Fr2MnS2 (space group Ibam, orthorhombic)
functional: r²SCAN+rVV10
distance to the next valence band of its spin: 0.00 eV

BaLaNiTe3 (space group Cmcm, orthorhombic)
functional: r²SCAN+rVV10
distance to the next valence band of its spin: 0.00 eV

Sr4Ti3VO12 (space group I4/mmm)
functional: r²SCAN+U
distance to the next valence band of its spin: 1.03 eV

CaRu2O6 (space group Pnma, orthorhombic)
functional: r2SCAN
distance to the next valence band of its spin: 0.05 eV